Computed values

A freestanding sheet of ScSb5Se6Te3 (Cm, no. 8) (2-layer slab) was studied in rVV10, where its cleavage energy equals 0.5 J/m2.
Within r2SCAN meta-GGA, TiMo2Cr2 (Cmcm, no. 63) is found to have a volume of 14 Å³/atom.
KAgZn3S3O (Cm, no. 8) was studied in SOGGA (remark: doubtful), where its hole mass (harmonic mean over directions) equals 1.048 m_e.
Within r2SCAN meta-GGA, LaNiRh (Imma, no. 74) is found to have a bulk modulus of 129 GPa.
A Sr(Au) center in BaLaAuTeSe2 (Cmcm, no. 63) (at the chemical potential limit most favorable to the defect) was studied in r2SCAN+rVV10 with HSE06 band edges, where its formation energy with Fermi level in mid gap equals 3.28 eV.
BaIn2Sn2 (I4/mmm, no. 139) was studied in r2SCAN meta-GGA, where its colour CIELAB (L*) equals 83, its colour CIELAB (a*) equals -2, its colour CIELAB (b*) equals 1 and its colour CIELAB (C*) equals 3.
Within r2SCAN+rVV10, ZnSe (110) [F-43m] on a Ca3BiN (110) [Pm-3m] substrate is found to have a work of separation of 0.58 J/m² and a shortest distance across of 2.68 Å.
Within r2SCAN+rVV10, Cs2SBr4 (I4/mmm, no. 139) is found to have an energy above hull of 83 meV/atom, a cohesive energy of 2.65 eV/atom and a density of 3.61 g/cm³.
Within r2SCAN meta-GGA, BaAgO2 (Cmcm) is found to have a plasma frequency of 3.19 eV, a rms Fermi velocity of 6.70 ×10⁵ m/s, a resistivity times mean free path of 32.3 ×10⁻¹⁶ Ω m², a lowest plasma frequency of 0.23 eV, a highest plasma frequency of 5.52 eV and a resistivity times mean free path along best axis of 10.8 ×10⁻¹⁶ Ω m².
A freestanding sheet of SnTeS4 (Pmn2_1, no. 31) (3-layer slab) was studied in r2SCAN+D3(BJ), where its surface ionization energy equals 6.1 eV.
C26H28Cl2CuN4O8 (P-1, no. 2) was studied in r2SCAN+rVV10, where its calculated band gap equals 1.6 eV.
Within r2SCAN meta-GGA, the (221) facet of LaPt2Zn4 (P4_2/mnm, no. 136) is found to have a surface energy of 1.2 J/m2.
Within r2SCAN meta-GGA, YRhZn (Pnma) is found to have an electron phonon coupling lambda of 0.40, a three lowest branches share of lambda of 21 %, a superconducting temperature of 0.24 K, a superconducting temperature anisotropic of 0.27 K, a superconducting temperature by McMillan's formula of 0.28 K and a superconducting temperature by Allen and Dynes formula of 0.28 K.
Within r2SCAN meta-GGA, Ta5Si3N (P6_3/mcm, no. 193) is found to have a unscreened plasma energy of free electrons of 3.74 eV, a least unscreened plasma energy over polarisations of 3.27 eV, a lowest plasmon of 21.13 eV, a plasmonic quality −ε1/ε2 at 633 nm of 0.12, a sunlight absorbed by an opaque piece of 41 % and a daylight through a 10 nm film of 23 %.
Within HSE06 hybrid DFT, Ca2MnTaO6 (P-1, no. 2) is found to have a sizes of the largest moments within atomic spheres (Mn) of 3.29 μB.
Within r2SCAN with HSE06 band edges, B on Si's site in Al4SiO8 (C2/m) (in the growth that favours it most) is found to have a formation energy with Fermi level at valence band top (charge +1) of 2.24 eV, a formation energy with Fermi level at valence band top (charge 0) of 2.93 eV and a formation energy with Fermi level at valence band top (charge -1) of 5.13 eV.